Computed values

With r2SCAN, we obtain for Sr2Pd4ZnAs3 (P-4m2) an arsenic 4p occupation number per atom of 4.0 and an E_F-referenced center of mass of the occupied As 4p partial DOS of -3.56 eV.
Calculations on Ce2PbAt2 (P-3m1) with r2SCAN+rVV10 yield a lead 6p occupation number per atom of 3.1, an occupied Pb 6p band center relative to the valence band maximum of -0.71 eV, an astatine 6p occupation number per atom of 5.2 and an occupied At 6p band center relative to the valence band maximum of -3.20 eV.
Calculations on Mg2PdF8 (C2/m) with r2SCAN yield a palladium 4d occupation number per atom of 7.5, an occupied Pd 4d band center relative to the valence band maximum of -3.36 eV, a fluorine 2p occupation number per atom of 5.7 and an occupied F 2p band center relative to the valence band maximum of -2.43 eV.
Calculations on FeNi2GaN (P4/mmm) with r2SCAN yield an iron 3d occupation number per atom of 6.7, an E_F-referenced center of mass of the occupied Fe 3d partial DOS of -2.90 eV, a nickel 3d occupation number per atom of 8.8, an E_F-referenced center of mass of the occupied Ni 3d partial DOS of -2.28 eV, a gallium 4s occupation number per atom of 1.3 and an E_F-referenced center of mass of the occupied Ga 4s partial DOS of -7.90 eV.
Calculations on Ca2TiIr4Ge3 (P-4m2) with r2SCAN yield a germanium 4p occupation number per atom of 3.1 and an E_F-referenced center of mass of the occupied Ge 4p partial DOS of -4.12 eV.
Calculations on Pd8In2Ge (Immm) with r2SCAN yield a germanium 4s occupation number per atom of 1.4, an E_F-referenced center of mass of the occupied Ge 4s partial DOS of -9.42 eV, a germanium 4p occupation number per atom of 2.6 and an E_F-referenced center of mass of the occupied Ge 4p partial DOS of -4.15 eV.
Calculations on MnNi6Ir (P4/mmm) with r2SCAN yield a manganese 3d occupation number per atom of 5.7, an E_F-referenced center of mass of the occupied Mn 3d partial DOS of -2.80 eV, a nickel 3d occupation number per atom of 8.8, an E_F-referenced center of mass of the occupied Ni 3d partial DOS of -2.43 eV, an iridium 5d occupation number per atom of 8.0 and an E_F-referenced center of mass of the occupied Ir 5d partial DOS of -3.88 eV.
Calculations on NbNi14Sn (P4/mmm) with r2SCAN yield a niobium 4d occupation number per atom of 4.4, an E_F-referenced center of mass of the occupied Nb 4d partial DOS of -3.44 eV, a nickel 3d occupation number per atom of 8.8, an E_F-referenced center of mass of the occupied Ni 3d partial DOS of -2.18 eV, a tin 5s occupation number per atom of 1.4 and an E_F-referenced center of mass of the occupied Sn 5s partial DOS of -9.17 eV.